Calculated properties

rev-vdW-DF2 gives CaYLi2Sn2 (P-3m1) a volume of the conventional unit cell of 147.7 Å³, a number of atoms in the cell of 6 and a volume per atom of 24.61 Å³.
MACE-MPA-0+D3(BJ) (machine-learned potential) gives MgAg2Sr2O2Se2 (I4/mmm) a volume of the conventional unit cell of 321.3 Å³ and a number of atoms in the cell of 18.